Simulation summary

Ac3Sb2N [Pnma]
functional: r2SCAN+rVV10
magnetic moment: 0.00 μB/formula unit

MoNbO5 [Amm2]
functional: PBEsol
remark: doubtful; another spin order may be lower
magnetic moment: 0.61 μB/formula unit

C14 TiCr2 [P63/mmc]
functional: r2SCAN+rVV10
magnetic moment: 0.00 μB/formula unit

PdAsPO6 [P312]
functional: r2SCAN
magnetic moment: 0.00 μB/formula unit

FePtNi6 [P4/mmm]
functional: PBEsol
magnetic moment: 6.85 μB/formula unit

arsenic trifluoride [Pnma]
functional: r2SCAN+D4
magnetic moment: 0.00 μB/formula unit

Pd3Pt4Mn [I4/mmm]
functional: r2SCAN-L
magnetic moment: 5.38 μB/formula unit

LaCrAsO [P4/nmm]
functional: r2SCAN
magnetic moment: 0.00 μB/formula unit

Cu10NiCo [C2/m]
functional: HSE06
remark: another spin order may be lower
magnetic moment: 1.99 μB/formula unit

MnMoSr2O6 [P4/mmm]
functional: SCAN
remark: doubtful; another spin order may be lower
magnetic moment: 2.42 μB/formula unit

ReZnO3F3 [Pmn2_1]
functional: r2SCAN+rVV10
magnetic moment: 0.00 μB/formula unit

Sr5Bi2Te2S6 [P-3m1]
functional: r2SCAN+rVV10
magnetic moment: 0.00 μB/formula unit

D03 GaMn3 [Fm-3m]
functional: r2SCAN+rVV10
remark: not the ground state
magnetic moment: 9.94 μB/formula unit

thallium bismuth selenide [R-3m]
functional: HSEsol
magnetic moment: 0.00 μB/formula unit

Na2VO3F [Pnma]
functional: r2SCAN
magnetic moment: 0.00 μB/formula unit

AuCu2Ni8 [C2/m]
functional: r2SCAN
remark: another spin order may be lower
magnetic moment: 4.95 μB/formula unit

TmMnC [P42/mmc]
functional: r2SCAN
remark: 4f moments left out
magnetic moment: 0.00 μB/formula unit

2H-molybdenum ditelluride
functional: rev-vdW-DF2
magnetic moment: 0.00 μB/formula unit

Sc2V3C5 [C2/m]
functional: PBE
magnetic moment: 0.00 μB/formula unit

Pt2O3F2 [P-1]
functional: r2SCAN
magnetic moment: 0.09 μB/formula unit

CeLiKI5 [C2/c]
functional: r2SCAN+U
magnetic moment: 0.00 μB/formula unit

Mg4Mn4SnSi2Ge [I4mm]
functional: LDA
remark: another spin order may be lower
magnetic moment: 6.33 μB/formula unit

SrBa7Ge8O24 [P1]
functional: HSE06
magnetic moment: 0.00 μB/formula unit

SnGaTi [Pmmm]
functional: r2SCAN
remark: the magnetic order is undecided
magnetic moment: 0.00 μB/formula unit

MnCu2Tl2Br6 [C2/m]
functional: r2SCAN+U+rVV10
magnetic moment: 0.00 μB/formula unit

PdZrSi [Pnma]
functional: r2SCAN
magnetic moment: 0.00 μB/formula unit

Ti2Cl3Br3 [R3]
functional: HSE06
remark: another spin order may be lower
magnetic moment: 2.0 μB/formula unit

NiSr2O4 [I4/mmm]
functional: r2SCAN+U
magnetic moment: 0.00 μB/formula unit

Ti3Ca2O8 [C2/m]
functional: PBE0
magnetic moment: 0.00 μB/formula unit

AlBaGeH [P-3m1]
functional: r2SCAN+rVV10
magnetic moment: 0.00 μB/formula unit

LuNa2O2 [R-3m]
functional: r2SCAN+rVV10
magnetic moment: 0.00 μB/formula unit

FeBC [P6_3mc]
functional: PBE
remark: another spin order may be lower
magnetic moment: 2.66 μB/formula unit